Computed values

DFT (PBEsol) run on GeO4Zr (space group Cmmm) finished: unit-cell volume (Z = 2) = 133.6 Å³, volume per atom = 11.13 Å³
Stillinger-Weber (force field) run on CdHg4S5 (space group I-4m2) finished: unit-cell volume = 501.5 Å³, number of formula units Z = 2